compound & symmetry & functional & remark & result \\
\hline
Ti8AlSb2 & C2/m & DFT-r2SCAN & - & magnetic moment per formula unit 0.00 μB \\
Sr3MnTa2O9 & P-3m1 & PBE+U & other calculations of this phase find no net moment & net moment per formula unit 5.00 μB \\
MnCO3 (manganese carbonate) & P2/c & r²SCAN+U & - & magnetic moment per formula unit 0.00 μB \\
CaEu2Zn2Ga & I4mm & DFT-PBEsol & another spin order may be lower & net magnetic moment 13.99 μB/formula unit \\
BaSr8CaBe4Ti2N12 & P4/nmm & DFT-r2SCAN & - & magnetic moment 0.00 μB per formula unit \\
L12 MnPt3 & - & PBEsol+SOC & - & net magnetic moment 4.16 μB per formula unit \\
Na2Er2B2SeO10 & P21/c & DFT-r2SCAN & 4f moments left out & magnetic moment per formula unit 0.00 μB \\
Ni2AsTe2 & P63mc & DFT-r2SCAN & - & net moment 0.00 μB/formula unit \\
ZnPtS2 & P2/m & r²SCAN+rVV10 & - & magnetic moment 0.00 μB/formula unit \\
Au3InBi & Cc & r²SCAN+rVV10 & - & magnetic moment 0.00 μB/formula unit \\
Sc2RePt & Fm-3m & r²SCAN+rVV10 & - & total magnetization 0.00 μB per formula unit \\
Ba2NF & R-3m & r²SCAN+rVV10 & - & total magnetization 0.00 μB per formula unit \\
SrSi4O9 & P-6c2 & DFT-PBEsol & - & net moment 0.00 μB/formula unit \\
Ba4CeRh3O12 & C2/m & DFT-r2SCAN & - & net moment per formula unit 0.97 μB \\
Sc4CS4 & P-1 & DFT-r2SCAN & - & total magnetic moment per formula unit 0.00 μB \\
V3O7F & Cmmm & PBE+U & - & magnetic moment 0.00 μB/formula unit \\
Ta6VMo5 & Immm & DFT-r2SCAN & - & net magnetic moment 0.00 μB per formula unit \\
Mn2Pd4InSb & R-3m & DFT-r2SCAN & - & magnetic moment 8.97 μB per formula unit \\
CuCrS2 (copper chromium disulfide) & R3m & DFT (LDA) & other calculations of this phase find no net moment & total magnetic moment 3.0 μB/formula unit \\
trigonal weberite Na2MnGaF7 & - & r²SCAN+U & - & total magnetic moment per formula unit 0.00 μB \\
Rb2BeTiO4 & F-43m & DFT-r2SCAN & - & total spin moment per formula unit 0.00 μB \\
Co2FeAl3O8 & R-3m & PBE+U & - & net moment per formula unit 0.00 μB \\
YCoSbO6 & P-1 & r²SCAN+U+rVV10 & - & net moment per formula unit 0.00 μB \\
K4OsO6 & R-3c & DFT-r2SCAN & - & total magnetic moment 0.00 μB per formula unit \\